{"compound": "Bi2Cl12Cs4Mn", "space_group": "R-3m", "method": "r²SCAN+U+rVV10", "Mn spin moment magnitude (with SOC) [μ_B]": 4.45}
{"compound": "Ir2Mg3", "space_group": "P-3m1", "method": "PET-OMat-S (machine-learned potential)", "lowest ω_opt(Γ) (< 0 if imaginary) [cm-1]": 79.42}
{"compound": "BGeNdO5", "space_group": "P2_1/c", "method": "r2SCAN meta-GGA", "Fröhlich α (electrons)": 2.07, "polaron binding energy for electrons [meV]": 146, "polaronic electron mass [m0]": 0.78, "Fröhlich polaron coupling constant for holes": 8.42, "average LO phonon energy [meV]": 69}
{"compound": "monoclinic AlGa3N4 (010) [wurtzite (11-20)]/orthorhombic MgGeN2 (010)", "method": "r²SCAN+rVV10 with HSE06 band edges", "ΔE_v (film relative to the substrate) [eV]": 0.47, "ΔE_c (film relative to the substrate) [eV]": 0.04}
{"compound": "N2SbTh2", "space_group": "I4/mmm", "method": "r2SCAN meta-GGA", "CIE L*": 52, "a*": 0.00, "b*": -15, "C* value in CIELAB color space": 15}
{"compound": "In0.1875Ga0.8125As0.3125Sb0.6875/In0.1875Al0.8125Sb on InAs(001)", "method": "HSE06 with spin–orbit coupling", "ΔE_c (second layer relative to the first layer) [eV]": 0.744, "ΔE_v (first layer relative to the second layer) [eV]": 0.186, "calculated band gap E_g of the first layer [eV]": 0.340, "calculated band gap E_g of the second layer [eV]": 1.27}
{"compound": "Bi3O14P3", "space_group": "C2", "method": "HSE06 hybrid DFT", "calculated band gap E_g [eV]": 4.55}
{"compound": "Ga2SiTe", "space_group": "I-42d", "method": "r²SCAN and r²SCAN+rVV10", "maximum polar-mode LO frequency ω_LO [cm-1]": 416}
{"compound": "Pd6Sn2S", "space_group": "P-62m", "method": "r2SCAN meta-GGA", "occupation n_3p per S atom": 4.4, "barycentre of the filled part of the S 3p band referenced to the Fermi energy [eV]": -5.49}
{"compound": "C5H4N4O", "space_group": "C2/c", "method": "r²SCAN+rVV10", "occupation n_2p per N atom": 3.2, "N 2p-band center vs. VBM (occupied states) [eV]": -4.55}
{"compound": "CCa2Mo2Si2", "space_group": "C2/m", "method": "r2SCAN meta-GGA", "occupation n_4d per Mo atom": 5.3, "barycentre of the filled part of the Mo 4d band referenced to the Fermi energy [eV]": -2.44, "occupation n_3p per Si atom": 3.3, "barycentre of the filled part of the Si 3p band referenced to the Fermi energy [eV]": -2.58, "occupation n_2p per C atom": 3.4, "barycentre of the filled part of the C 2p band referenced to the Fermi energy [eV]": -2.89}
{"compound": "O6P4Se", "space_group": "P2_1/c", "method": "at 0 K, the Pockels tensor", "largest component of the clamped Pockels tensor [pm/V]": 0.00, "clamped n³r/ε in the optimal direction (ε parallel to the applied field) [pm/V]": 0.00, "largest product of refractive index cubed and clamped Pockels coefficient [pm/V]": 0.00}
{"compound": "NiO4ScZn", "space_group": "C2/c", "system": "T = 300 K", "method": "r²SCAN+U", "lattice contribution to the thermal conductivity [W/(m K)]": 15, "lattice contribution to thermal conductivity in the isotopically pure limit [W/(m K)]": 16, "polycrystalline lattice thermal conductivity (100 nm grain size) [W/(m K)]": 7.5, "lattice thermal diffusivity α_L [mm²/s]": 5.3, "C_V [MJ/(m³ K)]": 2.92, "heat-capacity-weighted anharmonic phonon linewidth as a percentage of frequency": 1.5}
{"compound": "CsLuCdTe3", "space_group": "Cmcm", "system": "electrons", "method": "HSE06 with spin–orbit coupling", "peak relaxation-time-normalized power factor at room temperature [×10¹⁰ W/(m K² s)]": 7.6, "peak relaxation-time-normalized power factor at 600 K [×10¹⁰ W/(m K² s)]": 17, "peak relaxation-time-normalized power factor at 900 K [×10¹⁰ W/(m K² s)]": 27}
{"compound": "chalcopyrite MgSb2Sn", "system": "p-type carriers", "method": "HSE06 with spin–orbit coupling", "peak relaxation-time-normalized power factor at room temperature [×10¹⁰ W/(m K² s)]": 5.0, "peak relaxation-time-normalized power factor at 600 K [×10¹⁰ W/(m K² s)]": 15, "peak relaxation-time-normalized power factor at 900 K [×10¹⁰ W/(m K² s)]": 28}
{"compound": "CoFeSi", "space_group": "P6_3/mmc", "method": "r²SCAN with spin–orbit coupling", "MCA constant [MJ/m³]": -1.18, "magneto-crystalline anisotropy energy E_MCA [meV per magnetic atom]": -0.12, "spin magnetization [T]": 1.14}